Calculated properties

compound  space group  method  result
Sc3GaN4  R-3m  DFT-PBEsol  volume of the unit cell (hexagonal axes) 257.8 Å³; number of formula units Z 3; volume per atom 10.74 Å³
C5H6N2O4  P-1  HSE06+D3  volume of the unit cell (Z = 2) 322.2 Å³
beta-gallium(II) sulfide  P63/mmc  DFT (LDA)  volume of the unit cell 165.4 Å³; number of formula units Z 4; volume per atom 20.67 Å³
rock salt barium telluride  -  TPSS  volume of the unit cell 351.7 Å³; number of atoms in the cell 8
Cu2IrHg  P4/mmm  HSE03  volume of the unit cell 57.84 Å³; number of atoms in the cell 4; volume per atom 14.46 Å³
TiSi2O6  Fdd2  DFT (r2SCAN)  volume of the unit cell (72 atoms) 1225 Å³; volume per atom 17.01 Å³
Ca2In4S5O3  Cm  DFT-PBEsol  volume of the unit cell 535.4 Å³; number of formula units Z 2
Cd2Sn2SeTe3  R3m  DFT-PBEsol  volume of the unit cell (hexagonal axes) 664.5 Å³; number of formula units Z 3
Ti4Mo5  Fmmm  EAM (force field)  volume of the unit cell 588.9 Å³; number of formula units Z 4
La2CuGaAl6  P4mm  PET-OMat-S (machine-learned potential)  volume of the unit cell 203.0 Å³; number of formula units Z 1
YScSi2O7  C2  DFT-PBEsol  volume of the unit cell 266.8 Å³; number of atoms in the cell 22
Ga3AlPSb3  Pmm2  PET-OMAD-S (machine-learned potential)  volume of the unit cell (8 atoms) 210.3 Å³